Simulation summary

tetragonal Bi1 Hf2 Ir2 Sb1 (P-4m2, No. 115); LDA; unit cell volume: 123.3 Å³; number of formula units Z: 1
monoclinic Ga1 V1 (P2_1/m, No. 11); r²SCAN; volume of the conventional unit cell (4 atoms): 55.24 Å³; volume per atom: 13.81 Å³
orthorhombic Cs2 Ge3 Mg1 Se8 (P2_12_12_1, No. 19); BLYP (remark: it relaxed far from the starting structure); cell volume (56 atoms): 2203 Å³
hexagonal Nb1 Ni2 (P6/mmm, No. 191); LDA; volume of the conventional unit cell (Z = 1): 37.13 Å³
monoclinic Co2 Fe3 Pt5 (P2/m, No. 10); MACE-MPA-0 (machine-learned potential); unit-cell volume (10 atoms): 138.9 Å³
TiVMn (Imma); PBE; unit-cell volume (Z = 4): 165.3 Å³
W5Mo (P4/mmm); r²SCAN; cell volume V (6 atoms): 95.18 Å³; volume per atom: 15.86 Å³
tetragonal Ag1 Al1 Se4 Si1 (I-4, No. 82); PBEsol; volume of the conventional unit cell (14 atoms): 332.0 Å³; volume per atom: 23.71 Å³
Li2Mo(PO4)2 (P-3); r2SCAN+U; cell volume V (Z = 1): 150.0 Å³
rhombohedral Ba1 O6 Sn1 Ti2 (R3m, No. 160); r2SCAN+rVV10; unit cell volume (hexagonal axes): 380.7 Å³; number of formula units Z: 3
tetragonal Cu1 F1 Ge1 P1 (P4/mmm, No. 123); PBE+D3(BJ); cell volume V: 58.72 Å³; number of atoms in the cell: 4
CsCl-type RhY; r²SCAN; unit-cell volume (2 atoms): 39.86 Å³
rhombohedral As2 Ca1 Ga2 O7 (R32, No. 155); r2SCAN+rVV10; volume of the conventional unit cell (hexagonal axes): 538.7 Å³; number of formula units Z: 3
hexagonal Cd5 Cu5 Sr2 (P-6m2, No. 187); PBE (remark: doubtful); conventional cell volume: 254.4 Å³; number of atoms in the cell: 12
orthorhombic As1 O8 Sb1 Ta2 (Pnn2, No. 34); MACE-MPA-0 (machine-learned potential); unit cell volume (24 atoms): 337.4 Å³
rhombohedral Al1 O1 Zr6 (R-3, No. 148); r²SCAN; unit-cell volume (hexagonal axes): 475.4 Å³; number of atoms in the cell: 24
SrCaTiSnO6 (Pmmm); rigid-ion Morse (force field); unit cell volume (Z = 1): 124.5 Å³
trigonal Ga3 N4 Sc1 (P3m1, No. 156); r²SCAN; cell volume V: 96.96 Å³; number of formula units Z: 1; volume per atom: 12.12 Å³
tetragonal Ag1 N2 Ta1 (I-42d, No. 122); PET-OMAD-S (machine-learned potential); volume of the unit cell: 229.9 Å³; number of formula units Z: 4; volume per atom: 14.37 Å³
BaCu2Ga (R-3m); r²SCAN; unit cell volume (hexagonal axes): 269.6 Å³; number of formula units Z: 3
orthorhombic C1 Ru2 Si1 Y1 (Cmcm, No. 63); r²SCAN; unit-cell volume (20 atoms): 299.0 Å³; volume per atom: 14.95 Å³
CdGa4Bi4Se (R3m); r2SCAN+SOC; unit cell volume (hexagonal axes, 30 atoms): 951.4 Å³
orthorhombic titanium orthosilicate (Cmmm, No. 65); rigid-ion Morse (force field); volume of the unit cell: 112.4 Å³; number of formula units Z: 2
Li6SbAs (R-3m); PBEsol; volume of the conventional unit cell (hexagonal axes): 374.7 Å³; number of formula units Z: 3; volume per atom: 15.61 Å³
tetragonal Ag1 Hg2 In1 S4 (I-42m, No. 121); r2SCAN+rVV10; volume of the unit cell (16 atoms): 398.6 Å³
monoclinic Al1 Ga1 In1 Sb4 Y1 (Pm, No. 6); r2SCAN+D3(BJ); conventional cell volume (Z = 1): 265.6 Å³
MgLaPt (P4/nmm); MACE-MPA-0 (machine-learned potential); volume of the unit cell (Z = 2): 141.9 Å³
orthorhombic Gd2 Ge1 Pt1 (Amm2, No. 38); r²SCAN; unit cell volume: 186.3 Å³; number of formula units Z: 2
monoclinic Ag2 Nb1 Rb1 Se4 (C2/m, No. 12); r²SCAN; volume of the conventional unit cell (32 atoms): 951.7 Å³
tetragonal Co3 Pd3 Sb2 (P4mm, No. 99); PET-OMat-S (machine-learned potential); cell volume V: 118.3 Å³; number of atoms in the cell: 8; volume per atom: 14.79 Å³
RbBeScSe3 (Cmcm); r2SCAN+rVV10; unit cell volume: 594.2 Å³; number of formula units Z: 4; volume per atom: 24.76 Å³
monoclinic Ag1 Pd4 Pt4 Zn1 (C2/m, No. 12); GAM; cell volume V (20 atoms): 320.0 Å³; volume per atom: 16.00 Å³